GFN1-xTB (tight binding) gives NbW3Se8 (Imm2) a volume of the conventional unit cell of 443.2 Å³, a number of atoms in the cell of 24 and a volume per atom of 18.47 Å³.